Q: What does AM05 give for La<sub>3</sub>FeBi in R3m, No. 160?
A: The unit cell volume (hexagonal axes, Z = 3) is 425.1 Å³ and the volume per atom is 28.34 Å³.

Task: estimate the GGA-PBEsol result for CaTiV2O8 in I-4m2.
Answer: unit cell volume 281.0 Å³, number of formula units Z 2 and volume per atom 11.71 Å³

Task: estimate the r2SCAN+rVV10 result for Sc8C3N in R-3m.
Answer: unit-cell volume (hexagonal axes) 613.8 Å³, number of formula units Z 3 and volume per atom 17.05 Å³

Q: What does r²SCAN give for RbAuSe in Pmma?
A: The unit cell volume (Z = 2) is 194.8 Å³.

Task: estimate the GGA-PBEsol result for TaMoCo6 in P-6m2.
Answer: unit cell volume 90.87 Å³ and number of formula units Z 1

Q: What does rev-vdW-DF2 give for L21 ScPd<sub>2</sub>Al?
A: The unit cell volume (16 atoms) is 257.1 Å³.

Task: estimate the GFN1-xTB (tight binding) result for SnPbSi<sub>14</sub> in P-42m, No. 111.
Answer: cell volume (Z = 1) 375.8 Å³

Task: estimate the rev-vdW-DF2 result for hcp Zn in P6<sub>3</sub>/mmc, No. 194 (remark: doubtful: it relaxed to a cell whose proportions differ from the given one's by over 8%).
Answer: conventional cell volume 30.54 Å³ and number of atoms in the cell 2

Q: What does MACE-MPA-0 (machine-learned potential) give for anti-NiAs-type NbN?
A: The cell volume is 43.58 Å³, the number of atoms in the cell is 4 and the volume per atom is 10.90 Å³.

Task: estimate the DFT-LDA result for NiCoGe in I4mm, No. 107.
Answer: volume of the unit cell 65.97 Å³, number of formula units Z 2 and volume per atom 10.99 Å³

Task: estimate the optB88-vdW result for KIn(TeO<sub>3</sub>)<sub>2</sub> in Pnma, No. 62.
Answer: volume of the conventional unit cell 646.0 Å³, number of atoms in the cell 40 and volume per atom 16.15 Å³

Q: What does r²SCAN give for SrGa<sub>2</sub> in P6/mmm, No. 191?
A: The volume of the unit cell is 77.04 Å³ and the number of formula units Z is 1.

Task: estimate the r2SCAN+rVV10 result for Ti(CO<sub>3</sub>)<sub>2</sub> in Pa-3, No. 205.
Answer: conventional cell volume 418.7 Å³ and number of formula units Z 4

Task: estimate the HSE result for CsMgAgSe<sub>2</sub> in Cmme, No. 67.
Answer: unit cell volume (20 atoms) 625.4 Å³

Q: What does r2SCAN+D4 give for GaGe<sub>2</sub>Te in R3m, No. 160?
A: The volume of the unit cell (hexagonal axes, 24 atoms) is 635.8 Å³.

Q: What does PET-OMat-S (machine-learned potential) give for NbMo<sub>5</sub>N<sub>6</sub> in P-3m1, No. 164?
A: The unit-cell volume is 122.6 Å³, the number of formula units Z is 1 and the volume per atom is 10.22 Å³.

Q: What does r²SCAN give for MnCoIrSb in F-43m, No. 216?
A: The unit cell volume is 238.2 Å³ and the number of atoms in the cell is 16.

Q: What does GGA-PBEsol give for Mg<sub>2</sub>CdZn<sub>3</sub>S<sub>6</sub> in P3m1, No. 156?
A: The volume of the conventional unit cell (12 atoms) is 203.7 Å³.

Q: What does GGA-PBE give for Pt in Fm-3m?
A: The unit cell volume is 62.55 Å³, the number of atoms in the cell is 4 and the volume per atom is 15.64 Å³.

Q: What does MACE-MPA-0 (machine-learned potential) give for Zr3Ru3VSi2 in P-62m?
A: The unit cell volume (Z = 1) is 147.7 Å³.

Task: estimate the GGA-PBEsol result for RuCu<sub>2</sub>Al in Fm-3m, No. 225.
Answer: unit-cell volume (Z = 4) 200.9 Å³

Q: What does rev-vdW-DF2 give for ScGe<sub>2</sub>SbTe<sub>5</sub> in P3m1, No. 156?
A: The cell volume is 262.3 Å³, the number of formula units Z is 1 and the volume per atom is 29.15 Å³.

Q: What does PET-MAD-S 1.6 (machine-learned potential) give for Al4C2Ge in R3m?
A: The volume of the unit cell (hexagonal axes) is 293.8 Å³ and the number of atoms in the cell is 21.

Task: estimate the PET-MAD-S 1.6 (machine-learned potential) result for Tl2Te5 in I4/m.
Answer: conventional cell volume (14 atoms) 513.9 Å³

Q: What does GGA-PBEsol give for Pt<sub>3</sub>CoSi<sub>4</sub> in Cmc2<sub>1</sub>, No. 36?
A: The cell volume (32 atoms) is 448.5 Å³.

Task: estimate the GGA-PBE result for Tm4Zr5Ni2P4 in P4/mbm.
Answer: unit cell volume (Z = 2) 575.1 Å³

Q: What does GGA-PBE give for TaNb3O8 in C2/m?
A: The unit cell volume is 287.6 Å³, the number of atoms in the cell is 24 and the volume per atom is 11.98 Å³.

Task: estimate the PET-OMat-S (machine-learned potential) result for Mg<sub>2</sub>HgSeTe<sub>2</sub> in P1, No. 1.
Answer: unit cell volume (6 atoms) 195.9 Å³

Task: estimate the r²SCAN result for Ba2Rh5Ge4 in Fmmm.
Answer: unit cell volume (Z = 4) 874.3 Å³ and volume per atom 19.87 Å³

Task: estimate the HSE result for ordered Hf<sub>0.5</sub>Zr<sub>0.5</sub>Mo<sub>2</sub> in F-43m, No. 216.
Answer: cell volume (24 atoms) 429.1 Å³

Q: What does PET-MAD-S 1.6+D3(BJ) (machine-learned potential) give for GaBP2 in R3m?
A: The volume of the unit cell (hexagonal axes) is 186.1 Å³ and the number of formula units Z is 3.

Q: What does GGA-PBEsol give for In<sub>8</sub>P<sub>3</sub>NAs<sub>4</sub> in R3m, No. 160?
A: The unit cell volume (hexagonal axes, Z = 3) is 1214 Å³.